DFT results

When Se₄O₄ (I4) is calculated with r2SCAN+rVV10, the total magnetic moment is 0.00 μB per formula unit.
When ScTiFeCo (F4̄3m) is calculated with r²SCAN, the total magnetic moment is 0.00 μB per formula unit.
When ScCo (Pm-3m) is calculated with WC, the total magnetic moment is 0.10 μB per formula unit.
When BaBiNiRuO₆ (R3) is calculated with r²SCAN, the total magnetic moment is 0.00 μB per formula unit.
We ran r²SCAN on WTi2VO8 (Cmm2) (remark: another spin order may be lower) and found that its total magnetic moment is 2.99 μB per formula unit.
When CoNi₃Mn₂ (P3m1) is calculated with r²SCAN (remark: another spin order may be lower), the total magnetic moment is 10.59 μB per formula unit.
When CeZr2CN2 (C2/m) is calculated with GGA-PBEsol, the total magnetic moment is 0.00 μB per formula unit.
When NaGd₂CuS₄ (Cmcm) is calculated with r²SCAN, the total magnetic moment is 0.00 μB per formula unit.
When Tc₃Mn₄Os (Pm) is calculated with r²SCAN (remark: the magnetic order is undecided), the total magnetic moment is 0.01 μB per formula unit.
We ran GGA-PBEsol on L12 FePt₃ (Pm3̄m) (remark: not the ground state) and found that its total magnetic moment is 4.27 μB per formula unit.
When VFe₅CoPd (P4/mmm) is calculated with r²SCAN, the total magnetic moment is 0.00 μB per formula unit.
We ran r²SCAN on Pd2AgBi (Fm-3m) and found that its total magnetic moment is 0.00 μB per formula unit.
When Mn2PtNi5 (P4/mmm) is calculated with rSCAN (remark: another spin order may be lower), the total magnetic moment is 10.93 μB per formula unit.
We ran r²SCAN on TiAu₂ (I4/mmm) (remark: other calculations of this phase find no net moment) and found that its total magnetic moment is 0.54 μB per formula unit.
When Y₂Fe₁₄Co₃ (R3̄m) is calculated with r²SCAN, the total magnetic moment is 41.39 μB per formula unit.
We ran r2SCAN+rVV10 on Pb₃Se₄ (I2₁2₁2₁) and found that its total magnetic moment is 0.00 μB per formula unit.